According to r2SCAN, AlFe6Ti (P4/mmm, no. 123) has a magnetic moment per atom of 1.63 μB per atom.

At the r2SCAN+U level, Ti2CoCaO6 (P42/nmc, no. 137) (remark: the magnetic order is undecided) shows a magnetic moment per atom of 0.00 μB per atom.

At the rev-vdW-DF2 level, Si2Te (Cmcm, no. 63) shows a magnetic moment per atom of 0.00 μB per atom.

At the r2SCAN level, Fe3Ca8N8 (C2/m, no. 12) shows a magnetic moment per atom of 0.11 μB per atom.

At the r2SCAN+rVV10 level, ε-Ni3N shows a magnetic moment per atom of 0.00 μB per atom.

At the r2SCAN level, Fe2V3N (P4132, no. 213) shows a magnetic moment per atom of 0.80 μB per atom.

At the r2SCAN+rVV10 level, NpK2O2Cl4 (C2/m, no. 12) shows a magnetic moment per atom of 0.11 μB per atom.

According to r2SCAN, AgPd9V2 (P4/mmm, no. 123) has a magnetic moment per atom of 0.00 μB per atom.

At the r2SCAN+U level, RuCoLaO6 (P312, no. 149) shows a magnetic moment per atom of 0.22 μB per atom.

According to r2SCAN, defect chalcopyrite Ga2ZnTe4 has a magnetic moment per atom of 0.00 μB per atom.

At the PBEsol level, orthorhombic CrB shows a magnetic moment per atom of 0.00 μB per atom.

At the PBEsol level, Cu3Ni2 (Immm, no. 71) (ε_biax = -1% in the (100) plane) shows a magnetic moment per atom of 0.00 μB per atom.

According to r2SCANh, Hf2CN2F6 (I222, no. 23) has a magnetic moment per atom of 0.00 μB per atom.

According to r2SCAN, ZnTi3O (P4/mbm, no. 127) has a magnetic moment per atom of 0.00 μB per atom.

At the r2SCAN level, NiCo2Zr2YSb3 (Imm2, no. 44) shows a magnetic moment per atom of 0.00 μB per atom.

According to r2SCAN+rVV10, ZnSc6Te2 (P-62m, no. 189) has a magnetic moment per atom of 0.00 μB per atom.